DFT results

At the r2SCAN+rVV10 level, Ca4SbS2 (Cmcm) shows a hole effective mass along b of 1.8 mₑ, a hole effective mass along [100] of 3.9 mₑ and a hole effective mass along the c axis of 4.8 mₑ.
According to MACE-MPA-0 (machine-learned potential), Co substituting for Si (site 5 of 13) in Sn3Si13 (Cm) (1 in 26) has an energy of substitution of 0.72 eV.
At the r2SCAN level, Zr2RuPdSb2 (I-42d) (evaluated at temperature T = 300 K) shows a lattice thermal conductivity along the a axis of 13 W/(m K), a b-axis lattice thermal conductivity of 13 W/(m K) and a c-axis phonon thermal conductivity kph of 13 W/(m K).
At the r2SCAN level, Rb2NaRhH6 (P-3m1) shows an rms displacement of Rb along c at 298 K of 0.194 Å, a u_rms,⊥c(Rb, 298 K) of 0.151 Å, an rms displacement of Na along c at 298 K of 0.128 Å, a u_rms,⊥c(Na, 298 K) of 0.181 Å, an rms displacement of Rh along c at 298 K of 0.123 Å and a u_rms,⊥c(Rh, 298 K) of 0.126 Å.
At the r2SCAN+rVV10 level, C14H17IO3 (P-1) shows a ΔHf of -0.18 eV per atom.
At the r2SCAN level, Ti3SiC (Pnma) shows a ΔHf of -0.88 eV per atom.
At the r2SCAN+rVV10 with HSE06 band edges level, gold(111) on an yttrium phosphate (100) substrate shows a Schottky barrier height for electrons of 4.15 eV.
At the r2SCAN level, Bi2PoO4Se (P4/mmm) shows a computed direct gap Eg^dir of 1.76 eV and a computed E_gap with SO coupling of 0.62 eV.
At the r2SCAN+rVV10 level, NdMo6Se4S4 (R3) (spin-unpolarized) shows a ΔHf of -0.96 eV per atom.
According to r2SCAN+rVV10 and r2SCAN, Sr2ScAlSe5 (Cmc2_1) has an elastic constant C11 of 109 GPa, an elastic constant C12 of 26.0 GPa, an elastic constant C13 of 31.4 GPa, an elastic constant C22 of 66.5 GPa, an elastic constant C23 of 36.3 GPa and an elastic constant C33 of 67.6 GPa.
According to r2SCAN, the Si(Rh)^{×} defect in SrRh2SiAs (I4mm) (25-atom host supercell, chemical potentials taken from the elemental phases) has an E_f of 2.37 eV.
At the r2SCAN level, TlRhF4 (C2/c) shows an elastic constant C11 of 78.3 GPa, an elastic constant C12 of 29.3 GPa, an elastic constant C13 of 38.3 GPa, an elastic constant C22 of 71.1 GPa, an elastic constant C23 of 47.5 GPa and an elastic constant C33 of 58.4 GPa.
At the r2SCAN level, SrIr2In9 (P6/mmm) (remark: metallic, and in good metals electrons carry most of the heat) shows a Pugh's ratio B/G of 2.20, a speed of sound (longitudinal) of 3.60 km/s, a transverse wave speed cT of 1.92 km/s, an average speed of sound of 2.14 km/s, a Debye temp. of 219 K and an amorphous limit of the lattice thermal conductivity of 0.49 W/(m K).
According to r2SCAN, AgCoSe2 (P21/m) has an EFG tensor eigenvalue Vzz for Ag of -17.7 ×10²¹ V/m², an Ag quadrupolar asymmetry parameter ηQ of 0.04, an EFG tensor eigenvalue Vzz for Co of 3.61 ×10²¹ V/m², a Co quadrupolar asymmetry parameter ηQ of 0.04, a size of the Co NMR quadrupolar coupling CQ of 36.6 MHz and a position of the highest-frequency peak in the cobalt NQR spectrum of 7.85 MHz.
At the r2SCAN level, TaIr3Ga2 (P4/mmm) shows an elastic constant C11 of 457 GPa, an elastic constant C12 of 158 GPa, an elastic constant C13 of 199 GPa, an elastic constant C33 of 394 GPa, an elastic constant C44 of 127 GPa and an elastic constant C66 of 96.3 GPa.
According to r2SCAN, Li4Ag4SeS3 (Cm) (remark: doubtful) has a mean electronic dielectric constant ε∞ of 5.731 and a mean long-wavelength refractive index of 2.394.
At the r2SCAN level, La3CoAl (C2/m) shows a bulk resistivity times mean free path along the axis where the product is largest of 40.9 ×10⁻¹⁶ Ω m².
At the r2SCAN+U level, SrMn6O11 (Cmc21) (at 600 K) shows a lattice thermal conductivity of 2.3 W/(m K), a κ_lat without phonon-isotope scattering of 2.3 W/(m K), a lattice thermal conductivity κL for 100 nm grains of 2.1 W/(m K), a thermal diffusivity due to phonons of 0.64 mm²/s, an isochoric heat capacity per unit volume of 3.62 MJ/(m³ K) and a Cv-weighted anharmonic phonon linewidth as % of frequency of 3.8.
At the r2SCAN level, the Co(i) defect in melt-quenched amorphous SiN1.333 (average over defect sites, EF − E_VBM = 0 eV, fcc Co reference) (remark: the same calculation in HSE06 failed its lab check in oxides; a learned potential made the glass) shows a formation energy in charge state +3 of 1.28 eV, a formation energy in charge state +2 of 0.53 eV, a formation energy in charge state +1 of 0.82 eV and a formation energy in charge state 0 of 2.42 eV.
At the r2SCAN with spin–orbit coupling level, electrons in Na3POS3 (Cmc21) shows a Seebeck coefficient at 900 K and a carrier concentration of 1e+18 cm⁻³ of -637 μV K⁻¹, a Seebeck coefficient at 900 K and a carrier concentration of 1e+19 cm⁻³ of -440 μV K⁻¹, a Seebeck coefficient at 900 K and a carrier concentration of 1e+20 cm⁻³ of -254 μV K⁻¹ and a Seebeck coefficient at 900 K and a carrier concentration of 1e+21 cm⁻³ of -114 μV K⁻¹.
At the HSE06 level, the (010) facet of MgCu2SiSe3Te (Cm) (film thickness 16.3 Å) shows a computed Eg of 2.37 eV.
At the r2SCAN level, Pd6AlBi (P4/mmm) shows a lightness (L*) of 85, a CIE a* of -1, a colour coordinate b* of 1 and a C*ab of 2.
At the r2SCAN level, kesterite Cu2ZnSnSe4 (I-4) (+2% biaxial strain in the (001) plane) shows a strain along the (001) plane normal of -2.487 %.
According to r2SCAN, SrCuO2 (Cmcm) has a me* (DOS) of 9.2 mₑ, an effective DOS Nc (T = 300 K) of 7e+20 cm^-3, a gap to the next-higher conduction band in the same spin channel of 0.11 eV, a mh* of 0.91 mₑ, a m*_DOS,h of 4.6 mₑ and a Nv at room temperature of 2.5e+20 cm^-3.
At the AFQMC on cohesion (against r2SCAN) level, Sr4GeBr4 (C2/m) shows an auxiliary-field quantum Monte Carlo correction to the cohesive energy of -0.03 eV per atom.
At the r2SCAN with HSE06 band edges level, the Er(Li) defect in Li3Zn2SbO6 (C2/m) (4g position, fractional coordinates 0, 0.33, 0, growth environment where the defect forms most readily) shows an E_form at the VBM (q = +2) of -4.22 eV and an E_form at the VBM (q = 0) of 3.70 eV.
According to r2SCAN+rVV10, RbCuUTe3 (Cmcm) has an EFG tensor eigenvalue Vzz for Rb of -0.98 ×10²¹ V/m², a Rb quadrupolar asymmetry parameter ηQ of 0.41, a size of the Rb NMR quadrupolar coupling CQ of 3.16 MHz, a position of the highest-frequency peak in the rubidium NQR spectrum of 1.62 MHz, an EFG tensor eigenvalue Vzz for Cu of -0.45 ×10²¹ V/m² and a Cu quadrupolar asymmetry parameter ηQ of 0.03.
According to mBJ, Sr3WO6 (tristrontium tungstate) (Fm-3m) (remark: doubtful) has a directionally averaged hole effective mass (harmonic mean) of 2.132 mₑ.
According to r2SCAN, HfTiBiP (P-3m1) has a Fermi-level DOS including spin-orbit effects of 0.28 per eV per atom.
At the r2SCAN+rVV10 level, C13H14N2O4 (P-1) shows a C 2p orbital occupancy per atom of 2.6, an occupied C 2p band centre relative to the VBM of -5.10 eV, a H 1s orbital occupancy per atom of 0.6, an occupied H 1s band centre relative to the VBM of -5.65 eV, an O 2p orbital occupancy per atom of 4.4 and an occupied O 2p band centre relative to the VBM of -4.32 eV.
According to r2SCAN+rVV10, InTi3Se6 (Cm) has a width of the energy window where the principal components of Re ε differ in sign of 0.13 eV, a CIELAB chroma C*ab of 9, a CIE 1976 lightness (L*) of 61, an a* of 7, a CIELAB b* of 5 and a lowest plasma energy ħω_p over all polarisations of 0.64 eV.
According to r2SCAN, Sr2Pt6SiAs (R-3m) has a Re εr at 633 nm wavelength of 2.1 and an ε″(633 nm) of 17.